Computed values

DFT-r2SCAN run on Zr3Ni4Ge2Si2 (Immm), +2% biaxial strain in the (010) plane finished: longest distance from Si to its first shell of neighbours = 2.381 Å, strain normal to the (010) plane = -1.381 %